crystal & space group & system & theory & result & lab value \\
\hline
Ru3PtAl4 & R-3m & - & DFT-r2SCAN & energy above the convex hull 0.0 meV/atom; cohesive energy Ec 5.77 eV atom⁻¹; N(EF) 0.27 per eV per atom; γ_band 5.12 mJ/(mol K²); volumetric mass density 9.41 g/cm³; ΔEf with SOC -0.898 eV atom⁻¹ & - \\
tetragonal AgCd₂InSe₄ & I-42m, no. 121 & - & r2SCAN+rVV10 & heat capacity at constant volume (50 K) 90.4 J/(mol K); heat capacity at constant volume (100 K) 148.8 J/(mol K); heat capacity at constant volume (200 K) 184.0 J/(mol K); heat capacity at constant volume (298 K) 192.0 J/(mol K); heat capacity at constant volume (600 K) 197.6 J/(mol K); heat capacity at constant volume (1000 K) 199.2 J/(mol K) & - \\
tetragonal Ca₂Pd₄Ge₃Bi & P-4m2, no. 115 & - & DFT-r2SCAN & energy above the convex hull 87 meV/atom; cohesive energy Ec 4.08 eV atom⁻¹; N(EF) 0.41 per eV per atom; γ_band 9.7 mJ/(mol K²); volumetric mass density 7.65 g/cm³; ΔEf with SOC -0.617 eV atom⁻¹ & - \\
tetragonal MgFe₃Cr₈O₁₆ & P-4m2, no. 115 & - & r2SCAN+U & vibrational contribution to the entropy at 50 K 14 J/(mol K); vibrational contribution to the entropy at 100 K 76 J/(mol K); vibrational contribution to the entropy at 200 K 249 J/(mol K); vibrational contribution to the entropy at 298 K 426 J/(mol K); vibrational contribution to the entropy at 600 K 834 J/(mol K); vibrational contribution to the entropy at 1000 K 1173 J/(mol K) & - \\
cubic YMgAgIn & F-43m, no. 216 & - & DFT-r2SCAN & energy above the convex hull 33 meV/atom; cohesive energy Ec 3.18 eV atom⁻¹; N(EF) 0.32 per eV per atom; γ_band 3.04 mJ/(mol K²); volumetric mass density 6.21 g/cm³ & - \\
tetragonal IrNi₅Cu₄ & P4/mmm, no. 123 & - & PBEsol+DMFT & coefficient of the T-linear term in the electronic heat capacity 44.02 mJ/(mol K²) & - \\
rhombohedral CuZnSe₂ & R3m, no. 160 & - & DFT-r2SCAN & energy above the convex hull 40 meV/atom; cohesive energy Ec 3.09 eV atom⁻¹; N(EF) 0.46 per eV per atom; γ_band 4.36 mJ/(mol K²); volumetric mass density 5.57 g/cm³ & - \\
Zr6C3O2 & C2/m & - & DFT-r2SCAN & energy above the convex hull 0.0 meV/atom; cohesive energy Ec 7.38 eV atom⁻¹; N(EF) 0.27 per eV per atom; γ_band 6.9 mJ/(mol K²); volumetric mass density 6.74 g/cm³ & - \\
Hf3ZrO8 & P-42m & - & r2SCAN, harmonic & upper edge divided by lower edge of the lowest-frequency gap in the r2SCAN phonon spectrum (set to 1 without a gap) 1; vibrational zero-point energy at the r²SCAN level 67.0 meV/atom; vibrational contribution to the entropy at 298 K using the r²SCAN functional 244 J/(mol K) & - \\
rhombohedral Pd₃Sn & R-3m, no. 166 & - & PBEsol+DMFT & coefficient of the T-linear term in the electronic heat capacity 1.532 mJ/(mol K²) & - \\
rhombohedral Hf₂V₃Al & R-3m, no. 166 & - & DFT-r2SCAN & energy above the convex hull 48 meV/atom; cohesive energy Ec 5.19 eV atom⁻¹; N(EF) 1.00 per eV per atom; γ_band 14.16 mJ/(mol K²); volumetric mass density 8.74 g/cm³; ΔEf with SOC -0.140 eV atom⁻¹ & - \\
Nb2VPt & P42/mmc & - & DFT-r2SCAN & energy above the convex hull 24 meV/atom; cohesive energy Ec 6.25 eV atom⁻¹; N(EF) 0.92 per eV per atom; γ_band 8.72 mJ/(mol K²); volumetric mass density 10.93 g/cm³; ΔEf with SOC -0.452 eV atom⁻¹ & - \\
WCoPtNi & P-1 & - & PBEsol+DMFT & coefficient of the T-linear term in the electronic heat capacity 17.464 mJ/(mol K²) & - \\
CrFe2Ni & Cmm2 & - & DFT-r2SCAN & energy above the convex hull 189 meV/atom; cohesive energy Ec 4.24 eV atom⁻¹; N(EF) 0.74 per eV per atom; γ_band 6.96 mJ/(mol K²); volumetric mass density 8.18 g/cm³ & - \\
tetragonal Sc₅CoAg₄ (101) & P4/mmm, no. 123 & film 9.6 angstroms in thickness & PBEsol+DMFT & coefficient of the T-linear term in the electronic heat capacity 23.41 mJ/(mol K²) & - \\
monoclinic ordered Mg₀.₇₅Cd₀.₂₅Se & Cm, no. 8 & - & DFT-r2SCAN & average linear CTE at room temperature 4.676 ×10⁻⁶ K⁻¹; Gruneisen gamma at room temperature 0.495; heat capacity at constant pressure (300 K) 46.54 J/(mol K); standard entropy at 298.15 K 69.98 J/(mol K) & - \\
Ag2CrO4 & Fd-3m & - & DFT-r2SCAN & heat capacity at constant volume (50 K) 48.3 J/(mol K); heat capacity at constant volume (100 K) 85.4 J/(mol K); heat capacity at constant volume (200 K) 121.1 J/(mol K); heat capacity at constant volume (298 K) 139.3 J/(mol K); heat capacity at constant volume (600 K) 162.4 J/(mol K); heat capacity at constant volume (1000 K) 169.4 J/(mol K) & Ag2CrO4 (Pnma): heat capacity = 142.3 J/(mol K) (single crystal, 298 K) \\
orthorhombic LiAg₃O₂ & Ibam, no. 72 & - & r2SCAN, quasi-harmonic to first order, at constant pressure, with the electrons' part, if any & heat capacity at constant pressure at room temperature (r2SCAN) 132.0 J/(mol K) & - \\
tetragonal Ti₄Nb₃Al₉ & P4/mmm, no. 123 & - & DFT-r2SCAN & energy above the convex hull 47 meV/atom; cohesive energy Ec 4.80 eV atom⁻¹; N(EF) 0.60 per eV per atom; γ_band 22.7 mJ/(mol K²); volumetric mass density 4.57 g/cm³ & - \\
SrCu3Ga2 & P6/mmm & - & DFT-r2SCAN & energy above the convex hull 84 meV/atom; cohesive energy Ec 3.41 eV atom⁻¹; N(EF) 0.51 per eV per atom; γ_band 7.20 mJ/(mol K²); volumetric mass density 6.80 g/cm³ & - \\
tetragonal Hf₃Mn₂Ag & P4/mmm, no. 123 & - & PBEsol+DMFT & coefficient of the T-linear term in the electronic heat capacity 16.518 mJ/(mol K²) & - \\
MgZr5Zn6 & Immm & - & DFT-r2SCAN & energy above the convex hull 29 meV/atom; cohesive energy Ec 3.53 eV atom⁻¹; N(EF) 0.52 per eV per atom; γ_band 14.8 mJ/(mol K²); volumetric mass density 6.66 g/cm³ & - \\
SbTe2Se6 & C2/m & - & r2SCAN+rVV10 & energy above the convex hull 35 meV/atom; cohesive energy Ec 2.72 eV atom⁻¹; N(EF) 0.29 per eV per atom; γ_band 6.21 mJ/(mol K²); volumetric mass density 5.74 g/cm³; ΔEf with SOC -0.045 eV atom⁻¹ & - \\
orthorhombic Hf₂ZrVZn₂Ga₂ & C222, no. 21 & - & PBEsol+DMFT & coefficient of the T-linear term in the electronic heat capacity 22.424 mJ/(mol K²) & - \\